Calculated properties

NbFeGe [Amm2, orthorhombic], (011) surface, terminated by a half layer of Fe over NbFeGe and, on the other side, terminated by a half layer of Fe over Ge; r2SCAN; average surface energy: 2.20 J m⁻²; mean surface stress (f$_{xx}$ + f$_{yy}$)/2 (tension positive): 1.5 N/m
Ni$_{2}$Pt$_{3}$Zn [P4/mmm, tetragonal], (100) surface, terminated by Ni$_{2}$Zn over 3 Pt and, on the other side, terminated by 3 Pt over Ni$_{2}$Zn; r2SCAN; average surface energy: 2.10 J m⁻²; mean surface stress (f$_{xx}$ + f$_{yy}$)/2 (tension positive): 0.9 N/m
CoNi$_{7}$Si$_{8}$ [P$\bar{1}$, triclinic], (01$\bar{1}$) surface, terminated by Ni over Si, Si and Ni and, on the other side, terminated by Si over Ni, Ni, Si, Ni, Si, Si and Co; r2SCAN; average surface energy: 2.05 J m⁻²; mean surface stress (f$_{xx}$ + f$_{yy}$)/2 (tension positive): 2.1 N/m
Ca$_{5}$Pt$_{4}$Au [P4/mmm, tetragonal], (100) surface, terminated by 4 Pt (out of Pt$_{4}$Au) over 5 Ca and, on the other side, terminated by Au (out of Pt$_{4}$Au) over 5 Ca; r2SCAN; average surface energy: 1.48 J m⁻²; mean surface stress (f$_{xx}$ + f$_{yy}$)/2 (tension positive): -0.9 N/m
Fe$_{5}$Si$_{3}$ [P6$_{3}$/mcm, hexagonal], (0001) surface, terminated by Fe$_{3}$Si$_{3}$ over 2 Fe and, on the other side, terminated by 2 Fe over Fe$_{3}$Si$_{3}$; r2SCAN; average surface energy: 1.90 J m⁻²; mean surface stress (f$_{xx}$ + f$_{yy}$)/2 (tension positive): 0.4 N/m
KEuCu$_{2}$Te$_{4}$ [P4mm, tetragonal], (100) surface, terminated by KCuTe$_{2}$ over EuCuTe$_{2}$ and, on the other side, terminated by EuCuTe$_{2}$ over KCuTe$_{2}$; r²SCAN+rVV10; average surface energy: 0.48 J m⁻²; mean surface stress (f$_{xx}$ + f$_{yy}$)/2 (tension positive): 0.4 N/m
Ni$_{3}$Sn(PO$_{4}$)$_{4}$ [Pm, monoclinic], (010) surface, terminated by 2 O over Ni$_{2}$P$_{2}$O$_{4}$ and, on the other side, terminated by O over O and NiSnP$_{2}$O$_{4}$; r2SCAN; average surface energy: 0.54 J m⁻²; mean surface stress (f$_{xx}$ + f$_{yy}$)/2 (tension positive): -0.4 N/m
Y$_{3}$Mg$_{3}$PdGa$_{2}$ [P$\bar{6}$2m, hexagonal], (10$\bar{1}$0) surface, terminated by Ga over Y and, on the other side, terminated by Mg over YMgPd; r2SCAN; average surface energy: 1.28 J m⁻²; mean surface stress (f$_{xx}$ + f$_{yy}$)/2 (tension positive): 0.8 N/m
Zr$_{5}$Sb$_{3}$P [P6$_{3}$/mcm, hexagonal], (10$\bar{1}$1) surface, terminated by ZrSb over ZrSb and Zr and, on the other side, terminated by Zr$_{2}$P over ZrSb; r2SCAN; average surface energy: 1.19 J m⁻²; mean surface stress (f$_{xx}$ + f$_{yy}$)/2 (tension positive): 1.6 N/m
Ca$_{4}$IrGa$_{3}$ [Pmm2, orthorhombic], (010) surface, terminated by Ca$_{2}$Ga$_{2}$ over Ca$_{2}$IrGa and, on the other side, terminated by Ca$_{2}$IrGa over Ca$_{2}$Ga$_{2}$; r2SCAN; average surface energy: 0.97 J m⁻²; mean surface stress (f$_{xx}$ + f$_{yy}$)/2 (tension positive): 0.3 N/m
Cu2HgSnSeS3(11-1) slab [Cm], Hg termination above S and, on the other side, S termination above Cu; r2SCAN; average surface energy: 0.53 J m⁻²; mean surface stress (f$_{xx}$ + f$_{yy}$)/2 (tension positive): 0.7 N/m
Co$_{13}$Ga$_{3}$ [Amm2, orthorhombic], (011) surface, terminated by Co$_{3}$Ga over 4 Co and, on the other side, terminated by Co$_{2}$Ga$_{2}$ over 4 Co; r2SCAN; average surface energy: 1.97 J m⁻²; mean surface stress (f$_{xx}$ + f$_{yy}$)/2 (tension positive): 2.2 N/m
ZrNb$_{3}$(PO$_{4}$)$_{6}$ [R3, rhombohedral], (10$\bar{1}$1) surface, terminated by 2 O over NbO and, on the other side, terminated by P over O, O and Nb; r2SCAN; average surface energy: 1.18 J m⁻²; mean surface stress (f$_{xx}$ + f$_{yy}$)/2 (tension positive): 0.3 N/m
GaCr$_{3}$HfSe$_{8}$ [R3m, rhombohedral], (01$\bar{1}$2) surface, terminated by 3 Se over Cr$_{2}$Se and, on the other side, terminated by 2 Se over CrSe$_{2}$; r2SCAN; average surface energy: 0.35 J m⁻²; mean surface stress (f$_{xx}$ + f$_{yy}$)/2 (tension positive): 0.9 N/m
Dy$_{5}$Tl$_{3}$ [P6$_{3}$/mcm, hexagonal], (0001) surface, terminated by Dy$_{3}$Tl$_{3}$ over 2 Dy and, on the other side, terminated by 2 Dy over Dy$_{3}$Tl$_{3}$; r2SCAN; average surface energy: 0.99 J m⁻²; mean surface stress (f$_{xx}$ + f$_{yy}$)/2 (tension positive): 0.4 N/m
Pr$_{5}$Ni$_{6}$In$_{11}$ [Cmmm, orthorhombic], (110) surface, terminated by In over Pr and Ni and, on the other side, terminated by Pr over Ni; r2SCAN; average surface energy: 1.20 J m⁻²; mean surface stress (f$_{xx}$ + f$_{yy}$)/2 (tension positive): 1.6 N/m
La2YRhAl3Si2 [Amm2], (031) surface, ending in Al over Al and Si and, on the other side, ending in Al over LaY; r2SCAN; average surface energy: 1.14 J m⁻²; mean surface stress (f$_{xx}$ + f$_{yy}$)/2 (tension positive): 0.5 N/m
Ti$_{4}$P$_{3}$ [I$\bar{4}$3d, cubic], (110) surface, terminated by P over TiP and, on the other side, terminated by TiP over 2 Ti; r2SCAN; average surface energy: 1.79 J m⁻²; mean surface stress (f$_{xx}$ + f$_{yy}$)/2 (tension positive): 1.2 N/m
Cu2B2SeS3 [C2], (11-1) surface, ending in S over CuB and, on the other side, ending in S over B; r2SCAN; average surface energy: 0.31 J m⁻²; empty surface state depth below E$_{C}$: 0.43 eV; mean surface stress (f$_{xx}$ + f$_{yy}$)/2 (tension positive): 1.4 N/m
NiCu$_{2}$Zn$_{5}$ [I4/mmm, tetragonal], (101) surface, terminated by Zn over Zn and Cu and, on the other side, terminated by Zn over Cu, Zn and Ni; r2SCAN; average surface energy: 1.50 J m⁻²; mean surface stress (f$_{xx}$ + f$_{yy}$)/2 (tension positive): 1.4 N/m
La$_{2}$IrIn$_{8}$ [P4/mmm, tetragonal], (100) surface, terminated by 5 In over La$_{2}$IrIn$_{3}$ and, on the other side, terminated by La$_{2}$IrIn$_{3}$ over 5 In; r2SCAN; average surface energy: 0.90 J m⁻²; mean surface stress (f$_{xx}$ + f$_{yy}$)/2 (tension positive): 1.3 N/m
Zn$_{2}$SnGeAs$_{4}$ [I$\bar{4}$, tetragonal], (101) surface, terminated by As over Zn and, on the other side, terminated by Zn over As and Ge; r2SCAN; average surface energy: 0.84 J m⁻²; mean surface stress (f$_{xx}$ + f$_{yy}$)/2 (tension positive): 1.2 N/m
Ag2GaSbTe4 [Fmm2], (001) surface, ending in half a plane of Ag over 2 Te; r²SCAN+rVV10; average surface energy: 0.31 J m⁻²; mean surface stress (f$_{xx}$ + f$_{yy}$)/2 (tension positive): 0.1 N/m
BaAg$_{2}$SnSe$_{2}$S$_{2}$ [C2, monoclinic], (22$\bar{1}$) surface, terminated by Ag over Ba and, on the other side, terminated by Se over Sn; r²SCAN+rVV10; average surface energy: 0.55 J m⁻²; mean surface stress (f$_{xx}$ + f$_{yy}$)/2 (tension positive): 0.4 N/m
VO$_{3}$ [C2/m, monoclinic], (100) surface, terminated by VO$_{2}$ over O and, on the other side, terminated by O over O; r²SCAN+rVV10; average surface energy: 0.27 J m⁻²; mean surface stress (f$_{xx}$ + f$_{yy}$)/2 (tension positive): 0.6 N/m
AgBiFe2O6(O2) [P1], (111) surface, ending in O over FeO and, on the other side, ending in O over O and FeO; r2SCAN; average surface energy: 0.60 J m⁻²; empty surface state depth below E$_{C}$: 0.34 eV; mean surface stress (f$_{xx}$ + f$_{yy}$)/2 (tension positive): 0.6 N/m
Zr$_{4}$CN [I4$_{1}$md, tetragonal], (101) surface, terminated by a half layer of N over Zr and Zr$_{2}$N and, on the other side, terminated by a half layer of N over Zr and Zr$_{2}$C; r2SCAN; average surface energy: 2.06 J m⁻²; mean surface stress (f$_{xx}$ + f$_{yy}$)/2 (tension positive): 0.9 N/m
BaZnMnF$_{6}$ [P312, trigonal], (10$\bar{1}$0) surface, terminated by a half layer of BaF$_{2}$ over Zn and, on the other side, terminated by a half layer of BaF$_{2}$ over Mn; r²SCAN+U; average surface energy: 0.59 J m⁻²; occupied surface-state energy referenced to the valence band top: 0.24 eV; mean surface stress (f$_{xx}$ + f$_{yy}$)/2 (tension positive): 0.0 N/m
RbCr$_{3}$S$_{5}$ [C2/m, monoclinic], (001) surface, terminated by a half layer of Cr over S; r2SCAN; average surface energy: 0.79 J m⁻²; occupied surface-state energy referenced to the valence band top: 0.45 eV; empty surface state depth below E$_{C}$: 0.52 eV; mean surface stress (f$_{xx}$ + f$_{yy}$)/2 (tension positive): -0.1 N/m
thiospinel CuZr$_{2}$S$_{4}$, (111) surface, terminated by Zr over Cu and, on the other side, terminated by Cu over 4 S; r2SCAN; average surface energy: 0.84 J m⁻²; mean surface stress (f$_{xx}$ + f$_{yy}$)/2 (tension positive): -1.1 N/m
Er$_{2}$Cu$_{2}$O$_{5}$ [Pna2$_{1}$, orthorhombic], (001) surface, terminated by a half layer of O over Cu; r2SCAN; average surface energy: 1.14 J m⁻²; empty surface state depth below E$_{C}$: 0.85 eV; mean surface stress (f$_{xx}$ + f$_{yy}$)/2 (tension positive): -0.7 N/m
Tm$_{2}$NiSn$_{6}$ [Cmmm, orthorhombic], (110) surface, terminated by Sn over Ni and, on the other side, terminated by Sn over Tm; r2SCAN; average surface energy: 0.88 J m⁻²; mean surface stress (f$_{xx}$ + f$_{yy}$)/2 (tension positive): 1.4 N/m